Na2PbSnCl6 [R3] by r2SCAN meta-GGA → unit cell volume (hexagonal axes) 860.0 Å³, number of atoms in the cell 30
MgSiZr [P-6m2, no. 187] by DFT (PBEsol) → unit-cell volume (Z = 1) 53.70 Å³
Li2NbO6Ta [Pmm2, no. 25] by DFT (PBEsol) → cell volume V 123.4 Å³, number of formula units Z 1
Ni9O10 [P-1, no. 2] by r2SCAN+U → unit cell volume (Z = 1) 178.8 Å³, volume per atom 9.410 Å³
IrMg2O6Tc [P2_1/c, no. 14] by r2SCAN meta-GGA → volume of the unit cell 204.0 Å³, number of atoms in the cell 20, volume per atom 10.20 Å³
Cu3GaIn2Te6 [Cm, no. 8] by DFT (PBEsol) → cell volume V (24 atoms) 685.6 Å³
ClGaS [P2_1/m, no. 11] by r2SCAN+D3(BJ) → cell volume 144.6 Å³, number of formula units Z 2
C6Hf5Mo [C2/m, no. 12] by DFT (PBEsol) → volume of the conventional unit cell (24 atoms) 283.5 Å³